Q: What does r²SCAN give for La3BeVS7 (P63)?
A: The band gap pressure coefficient is -24.0 meV/GPa, the theoretical V(dE_g/dV) is 1.42 eV, the theoretical derivative of the smallest direct gap with respect to ln V is 1.11 eV, the d ln M/d ln V is 0.08 and the bulk modulus (K) is 59.3 GPa.

Q: What does r²SCAN+U give for Ba2Co2ClF7 (P21/m)?
A: The band gap pressure coefficient is -22.2 meV/GPa, the theoretical V(dE_g/dV) is 1.40 eV, the theoretical derivative of the smallest direct gap with respect to ln V is 1.04 eV, the d ln M/d ln V is 0.02 and the bulk modulus (K) is 63.2 GPa.

Q: What does r²SCAN give for trigonal O6 Sb1 Sc1 Ti1 (P-31c)?
A: The band gap pressure coefficient is 8.3 meV/GPa, the theoretical V(dE_g/dV) is -1.44 eV, the theoretical derivative of the smallest direct gap with respect to ln V is -1.30 eV and the bulk modulus (K) is 174 GPa.

Q: What does r²SCAN+rVV10 give for triclinic C10H8N2Se (P-1)?
A: The band gap pressure coefficient is -149 meV/GPa, the theoretical V(dE_g/dV) is 1.76 eV, the theoretical derivative of the smallest direct gap with respect to ln V is 1.23 eV and the bulk modulus (K) is 11.8 GPa.

Task: estimate the r²SCAN+rVV10 result for Cs2TeS3 (P21/c).
Answer: band gap pressure coefficient -45.4 meV/GPa, theoretical V(dE_g/dV) 0.58 eV, theoretical derivative of the smallest direct gap with respect to ln V 0.51 eV and bulk modulus (K) 12.7 GPa

Q: What does r²SCAN+rVV10 give for monoclinic Ag2 Ba1 Ge1 S2 Se2 (C2)?
A: The band gap pressure coefficient is -33.3 meV/GPa, the theoretical V(dE_g/dV) is 1.33 eV, the theoretical derivative of the smallest direct gap with respect to ln V is 1.69 eV and the bulk modulus (K) is 40.0 GPa.

Task: estimate the r²SCAN result for Al(SeO4)F (C2/c).
Answer: band gap pressure coefficient 58.5 meV/GPa, theoretical V(dE_g/dV) -4.51 eV, theoretical derivative of the smallest direct gap with respect to ln V -4.51 eV and bulk modulus (K) 77.2 GPa

Q: What does r²SCAN give for orthorhombic Ca1 Ir1 O8 Ti2 (Cmmm)?
A: The band gap pressure coefficient is -0.9 meV/GPa, the theoretical V(dE_g/dV) is 0.18 eV, the theoretical derivative of the smallest direct gap with respect to ln V is 0.24 eV, the d ln M/d ln V is 0.13 and the bulk modulus (K) is 192 GPa.

Task: estimate the r²SCAN+U+rVV10 result for monoclinic Cl4 Fr1 O1 V1 (C2).
Answer: band gap pressure coefficient -12.3 meV/GPa, theoretical V(dE_g/dV) 0.16 eV, theoretical derivative of the smallest direct gap with respect to ln V 0.14 eV and bulk modulus (K) 12.8 GPa

Q: What does r²SCAN+rVV10 give for BiCu3O2(SeO3)2Cl francisite?
A: The band gap pressure coefficient is -10.0 meV/GPa, the theoretical V(dE_g/dV) is 0.69 eV, the theoretical derivative of the smallest direct gap with respect to ln V is -1.96 eV, the d ln M/d ln V is 0.07 and the bulk modulus (K) is 69.0 GPa.

Q: What does r²SCAN give for triclinic As2 Ba3 O6 (P-1)?
A: The band gap pressure coefficient is -18.1 meV/GPa, the theoretical V(dE_g/dV) is 0.94 eV, the theoretical derivative of the smallest direct gap with respect to ln V is 0.83 eV and the bulk modulus (K) is 51.7 GPa.

Q: What does r²SCAN+rVV10 give for CuZn2AlTe4 (I-42m)?
A: The band gap pressure coefficient is 98.6 meV/GPa, the theoretical V(dE_g/dV) is -5.46 eV, the theoretical derivative of the smallest direct gap with respect to ln V is -5.46 eV and the bulk modulus (K) is 55.4 GPa.

Task: estimate the r²SCAN result for monoclinic Ag3 As1 Ca2 O6 (C2/m).
Answer: band gap pressure coefficient 20.5 meV/GPa, theoretical V(dE_g/dV) -2.08 eV, theoretical derivative of the smallest direct gap with respect to ln V -1.61 eV and bulk modulus (K) 101 GPa

Q: What does r²SCAN give for SrTiF6 (R-3m)?
A: The band gap pressure coefficient is 1.0 meV/GPa, the theoretical V(dE_g/dV) is -0.07 eV, the theoretical derivative of the smallest direct gap with respect to ln V is -0.22 eV and the bulk modulus (K) is 67.5 GPa.

Task: estimate the r²SCAN result for CaAg(SeO3)2 (C2/c).
Answer: band gap pressure coefficient 4.9 meV/GPa, theoretical V(dE_g/dV) -0.23 eV, theoretical derivative of the smallest direct gap with respect to ln V -0.31 eV, d ln M/d ln V -0.08 and bulk modulus (K) 47.2 GPa

Task: estimate the r²SCAN+rVV10 result for orthorhombic SnClF (tin(II) chloride fluoride) (Pnma).
Answer: band gap pressure coefficient -119 meV/GPa, theoretical V(dE_g/dV) 2.26 eV, theoretical derivative of the smallest direct gap with respect to ln V 3.11 eV and bulk modulus (K) 19.0 GPa

Task: estimate the r²SCAN result for triclinic Ir1 P3 Si3 (P1).
Answer: band gap pressure coefficient -3.1 meV/GPa, theoretical V(dE_g/dV) 0.46 eV, theoretical derivative of the smallest direct gap with respect to ln V -1.08 eV and bulk modulus (K) 145 GPa

Task: estimate the r²SCAN+U result for MgMn2SnO6 (R3).
Answer: band gap pressure coefficient -17.0 meV/GPa, theoretical V(dE_g/dV) 2.86 eV, theoretical derivative of the smallest direct gap with respect to ln V 3.04 eV, d ln M/d ln V 0.18 and bulk modulus (K) 168 GPa

Q: What does r²SCAN+rVV10 give for monoclinic Li2Sn(OH)6·2H2O (P2_1/c)?
A: The band gap pressure coefficient is 79.3 meV/GPa, the theoretical V(dE_g/dV) is -3.85 eV, the theoretical derivative of the smallest direct gap with respect to ln V is -4.00 eV and the bulk modulus (K) is 48.5 GPa.

Task: estimate the r²SCAN+rVV10 result for tetragonal ordered In0.75Ga0.25Sb (I-42m).
Answer: band gap pressure coefficient 130 meV/GPa, theoretical V(dE_g/dV) -6.23 eV, theoretical derivative of the smallest direct gap with respect to ln V -6.23 eV and bulk modulus (K) 47.9 GPa

Task: estimate the r²SCAN result for monoclinic Cu2 Ge1 Hg1 S3 Se1 (Cm).
Answer: band gap pressure coefficient 35.5 meV/GPa, theoretical V(dE_g/dV) -2.58 eV, theoretical derivative of the smallest direct gap with respect to ln V -2.35 eV and bulk modulus (K) 72.6 GPa

Task: estimate the r²SCAN result for monoclinic Na2HPO3 (disodium hydrogen phosphite) (P2_1/c).
Answer: band gap pressure coefficient 144 meV/GPa, theoretical V(dE_g/dV) -4.98 eV, theoretical derivative of the smallest direct gap with respect to ln V -5.57 eV and bulk modulus (K) 34.5 GPa

Task: estimate the r²SCAN result for Nb2Rh2InSb (I-42d).
Answer: band gap pressure coefficient -0.7 meV/GPa, theoretical V(dE_g/dV) 0.11 eV, theoretical derivative of the smallest direct gap with respect to ln V 0.11 eV and bulk modulus (K) 167 GPa

Q: What does r²SCAN+U give for SrCaCoF7 (Pnma)?
A: The band gap pressure coefficient is -2.8 meV/GPa, the theoretical V(dE_g/dV) is 0.19 eV, the theoretical derivative of the smallest direct gap with respect to ln V is 0.20 eV, the d ln M/d ln V is 0.01 and the bulk modulus (K) is 67.5 GPa.